Simulation summary

According to derived from diffusion Monte Carlo on cohesion (with LDA's fixed nodes) and from the RPA on formation and cohesion (on r²SCAN's orbitals), cubic Na₂S has a RPA underbinding in the cohesive energy of 0.11 eV/atom.
At the PET-OMAD-S (machine-learned potential) level, LaPt₂Au (P4/mmm) shows a bulk modulus B_0 of 138 GPa.
According to DFT (r2SCAN), NbNi12Sn3 (P4/mmm) has a colour parameter L* of 82, an a* of 3, a b* (CIELAB color) of 5 and a metric chroma C*_ab of 6.
According to DFT (r2SCAN), Y₄Ru₃Pd (P4/mmm) has a reflectance (λ = 450 nm) of 42 %, a reflectance (λ = 550 nm) of 43 %, a reflectance (λ = 633 nm) of 54 % and a reflectance (λ = 650 nm) of 56 %.
According to DFT (r2SCAN), Zr4Co3Ni (Pmm2) has a net spin moment of 0.04 μB per atom.
At the DFT (r2SCAN) level, S substituting for Si at the NiSi(212)/Si(001) interface (sheet concentration of 1.69×10¹⁴ atoms/cm²) (remark: a lone dopant may differ; an idealized interface; this method failed its lab check) shows an n-type Schottky barrier height of 0.32 eV and a Schottky barrier height for holes of 0.46 eV.
According to DFT (r2SCAN), Ga₃NAs₂ (P3m1) has a volume of 18.8 Å^3/atom.
At the r²SCAN+rVV10 and r²SCAN level, Al₂TeSe₂ (I4₁md) shows a most intense Raman peak of 177 cm-1, a percentage contribution of the strongest mode to the total integrated Raman intensity of 50, a Raman scattering efficiency of the most intense mode of 1500 ×10⁻⁹ per cm per sr, a total Raman scattering efficiency of 3100 ×10⁻⁹ per cm per sr and a mean optical dielectric constant of 5.48.
According to DFT (r2SCAN), Cs₃KCu₃Ag (Pmm2) (remark: doubtful: two programs disagree under PBEsol) has a lattice parameter c of 11.65 Å.
At the DFT (r2SCAN) level, V₃Cr₃Si₂ (Pmm2) shows a nearest-neighbour bond length d(V–Cr) of 2.28 Å, a distance between nearest vanadium atoms of 2.28 Å, a distance between nearest chromium atoms of 2.29 Å, a nearest-neighbour bond length d(Cr–Si) of 2.55 Å and a nearest-neighbour bond length d(V–Si) of 2.55 Å.
At the DFT (r2SCAN) level, CaAu3In3 (Pmmn) shows a bare plasma frequency ω_pl of 4.84 eV, an rms Fermi velocity ⟨v_F²⟩^(1/2) of 8.16 ×10⁵ m/s, a ρλ of 18.1 ×10⁻¹⁶ Ω m², a lowest plasma frequency ω_p of 4.35 eV, a largest intraband plasma frequency of 5.55 eV and a resistivity–mean free path product along the best axis of 13.5 ×10⁻¹⁶ Ω m².
According to DFT (r2SCAN), Mg₈Pd (I4/mmm) has a 4d-projected local density of states at the Fermi level per eV per palladium atom of 0.10.